Calculations on CuIn2SbSe2 [I-4m2, no. 119] with DFT-LDA yield a unit cell volume of 316.4 Å³ and a number of atoms in the cell of 12.
Calculations on InGaSeS [P-3m1] with r2SCAN+rVV10 yield a unit cell volume of 204.1 Å³ and a number of formula units Z of 2.
Calculations on CoNi2In3 [P-3m1, no. 164] with r2SCAN meta-GGA (remark: doubtful) yield a unit cell volume (Z = 1) of 91.87 Å³.
Calculations on alpha-HgS with r2SCAN+D3(BJ) yield a unit cell volume (6 atoms) of 144.4 Å³.
With DFT (PBEsol), we obtain for ZrRuCu2 [P4/mmm, no. 123] a unit cell volume of 56.44 Å³, a number of formula units Z of 1 and a volume per atom of 14.11 Å³.
Calculations on Y4PSb3 [Cmmm, no. 65] with DFT (PBEsol) yield a unit cell volume of 430.0 Å³ and a number of formula units Z of 2.
Calculations on ScAlB2N4 [Pm, no. 6] with PET-MAD-S 1.6 (machine-learned potential) yield a unit cell volume of 70.83 Å³ and a number of formula units Z of 1.
Calculations on PbNb6S16 [Amm2, no. 38] with SevenNet-l3i5 (machine-learned potential) yield a unit cell volume (Z = 2) of 1068 Å³.